Calculated properties

At the r2SCAN meta-GGA level, GaAl7 in Fm-3m shows a total magnetic moment per atom of 0.0 μ_B/atom.
At the r2SCAN+rVV10 level, Hf3Zr9O4 in R32 shows a total magnetic moment per atom of 0.0 μ_B/atom.